DFT results

- PdRbH3 [#194]: DFT (LDA) cell volume V (10 atoms) 149.8 Å³
- Ta2Mg4Se9 [#165]: MACE-MPA-0 (machine-learned potential) cell volume V 712.0 Å³, number of atoms in the cell 30, volume per atom 23.73 Å³
- Ni [Fm-3m]: PBE+D3 cell volume V (4 atoms) 42.08 Å³
- RbAsF6 [#148]: SevenNet-l3i5 (machine-learned potential) cell volume V (hexagonal axes) 398.7 Å³, number of formula units Z 3
- MgCd4S4Se [#160]: DFT-HSE06 cell volume V (hexagonal axes) 767.7 Å³, number of formula units Z 3
- ZrTi3S8 [P1]: DFT-r2SCAN cell volume V 223.7 Å³, number of formula units Z 1
- CsPbI2Br [Pmmm]: DFT-r2SCAN cell volume V (5 atoms) 230.0 Å³
- C49 HfSi2 [Cmcm]: DFT-HSE06 cell volume V 194.5 Å³, number of atoms in the cell 12
- Ni13Nd3B2 [#191]: revPBE cell volume V 245.7 Å³, number of atoms in the cell 18
- Sn3Rh3Zr3Li2Na [#44]: DFT-r2SCAN cell volume V (Z = 2) 412.0 Å³
- Pb2HfGeO8 [#47]: PET-MAD-S 1.6 (machine-learned potential) cell volume V 150.2 Å³, number of atoms in the cell 12, volume per atom 12.52 Å³
- CsCl-type CsH [#221]: PET-OMat-S (machine-learned potential) cell volume V 57.35 Å³, number of formula units Z 1